First-principles data

At the r2SCAN+rVV10 level, CsLaSiSe4 [P21] shows a mean atoms-in-molecules (AIM) basin volume for Cs of 39.1 Å3, a mean atoms-in-molecules (AIM) basin volume for La of 22.1 Å3, a mean atoms-in-molecules (AIM) basin volume for Si of 7.8 Å3 and a mean atoms-in-molecules (AIM) basin volume for Se of 37.3 Å3. According to r²SCAN, LaRuH5 [P21/m] has a mean atoms-in-molecules (AIM) basin volume for La of 20.0 Å3, a mean atoms-in-molecules (AIM) basin volume for Ru of 16.4 Å3 and a mean atoms-in-molecules (AIM) basin volume for H of 6.0 Å3. At the r²SCAN level, Ti2NbP2 [#127] shows a mean atoms-in-molecules (AIM) basin volume for Ti of 10.1 Å3, a mean atoms-in-molecules (AIM) basin volume for Nb of 16.9 Å3 and a mean atoms-in-molecules (AIM) basin volume for P of 18.3 Å3. According to r2SCAN+U, CuPtSbO6 [C2/c] has a mean atoms-in-molecules (AIM) basin volume for Cu of 9.7 Å3, a mean atoms-in-molecules (AIM) basin volume for Pt of 12.0 Å3, a mean atoms-in-molecules (AIM) basin volume for Sb of 9.2 Å3 and a mean atoms-in-molecules (AIM) basin volume for O of 11.8 Å3. According to r²SCAN, Tm(SeO3)Cl [#62] has a mean atoms-in-molecules (AIM) basin volume for Tm of 12.5 Å3, a mean atoms-in-molecules (AIM) basin volume for Se of 16.2 Å3, a mean atoms-in-molecules (AIM) basin volume for Cl of 32.3 Å3 and a mean atoms-in-molecules (AIM) basin volume for O of 15.4 Å3. According to r²SCAN, La6Ir3P [#11] has a mean atoms-in-molecules (AIM) basin volume for La of 25.4 Å3, a mean atoms-in-molecules (AIM) basin volume for Ir of 34.9 Å3 and a mean atoms-in-molecules (AIM) basin volume for P of 34.1 Å3. At the r²SCAN level, Ba2Zn3As2O2 [#139] shows a mean atoms-in-molecules (AIM) basin volume for Ba of 23.8 Å3, a mean atoms-in-molecules (AIM) basin volume for Zn of 13.6 Å3, a mean atoms-in-molecules (AIM) basin volume for As of 28.8 Å3 and a mean atoms-in-molecules (AIM) basin volume for O of 13.6 Å3. At the r²SCAN level, Co6Sn4B [#194] shows a mean atoms-in-molecules (AIM) basin volume for Co of 12.1 Å3, a mean atoms-in-molecules (AIM) basin volume for Sn of 19.6 Å3 and a mean atoms-in-molecules (AIM) basin volume for B of 7.0 Å3. At the r²SCAN level, Hf2NbPd [P4/mmm] shows a mean atoms-in-molecules (AIM) basin volume for Hf of 16.1 Å3, a mean atoms-in-molecules (AIM) basin volume for Nb of 20.8 Å3 and a mean atoms-in-molecules (AIM) basin volume for Pd of 22.4 Å3. According to r2SCAN+rVV10, BaZnSb2 [#62] has a mean atoms-in-molecules (AIM) basin volume for Ba of 28.2 Å3, a mean atoms-in-molecules (AIM) basin volume for Zn of 17.0 Å3 and a mean atoms-in-molecules (AIM) basin volume for Sb of 37.4 Å3. At the r²SCAN level, TaCr [P63/mmc] shows a mean atoms-in-molecules (AIM) basin volume for Ta of 16.7 Å3 and a mean atoms-in-molecules (AIM) basin volume for Cr of 13.3 Å3. At the r²SCAN level, ZrRh [Pm-3m] shows a mean atoms-in-molecules (AIM) basin volume for Zr of 13.6 Å3 and a mean atoms-in-molecules (AIM) basin volume for Rh of 21.8 Å3.